{"formula": "K3VO4", "sg": "Pmn21", "xc": "r²SCAN", "density [g/cm³]": 2.40, "energy above competing phases [meV/atom]": 45, "cohesive energy [eV/atom]": 4.65}
{"formula": "cubic LuRu3B", "sg": "Pm-3m", "xc": "r²SCAN", "density [g/cm³]": 11.38, "cohesive energy [eV/atom]": 6.22, "states at Fermi level [per eV per atom]": 1.32}
{"formula": "trigonal Ag2IrBr6", "sg": "P-31m", "xc": "vdW-DF3-opt2", "density [g/cm³]": 6.15, "energy above competing phases [meV/atom]": 0, "states at Fermi level [per eV per atom]": 0.85}
{"formula": "tetragonal KHf4Os3Au2", "sg": "P4/mmm", "xc": "r²SCAN", "density [g/cm³]": 14.75, "cohesive energy [eV/atom]": 6.34, "states at Fermi level [per eV per atom]": 0.321}
{"formula": "antiperovskite La3AlN", "xc": "r²SCAN+rVV10", "density [g/cm³]": 5.79, "energy above competing phases [meV/atom]": -62, "cohesive energy [eV/atom]": 5.15, "states at Fermi level [per eV per atom]": 0.46}
{"formula": "orthorhombic disodium dithionate", "sg": "Fdd2", "xc": "r²SCAN", "density [g/cm³]": 2.00, "energy above competing phases [meV/atom]": 112, "cohesive energy [eV/atom]": 4.14}
{"formula": "orthorhombic Ca5Pt3Au2", "sg": "Cmcm", "xc": "r²SCAN", "density [g/cm³]": 8.28, "energy above competing phases [meV/atom]": 3, "states at Fermi level [per eV per atom]": 0.32}
{"formula": "tetragonal AISe", "xc": "r²SCAN", "density [g/cm³]": 5.63, "energy above competing phases [meV/atom]": -43, "cohesive energy [eV/atom]": 3.12, "expt.": "density = 5.81 g/cm³ (chalcopyrite, X-ray), cohesive energy = 3.122 eV per atom (heat of atomization)"}